Calculated properties

According to r²SCAN, strontium dioxide [P4<sub>2</sub>/mnm, tetragonal] has a mean electron effective mass of 0.86 electron masses.

According to r²SCAN, Nb<sub>2</sub>P<sub>4</sub>O<sub>15</sub> [P-1, triclinic] has a mean electron effective mass of 7.30 electron masses.

At the r²SCAN level, EuCdB<sub>5</sub>O<sub>10</sub> [P2<sub>1</sub>/c, monoclinic] shows a mean electron effective mass of 28.00 electron masses.

According to LDA, CsRbIn<sub>2</sub>O<sub>4</sub> [I-4, tetragonal] has a mean electron effective mass of 0.33 electron masses.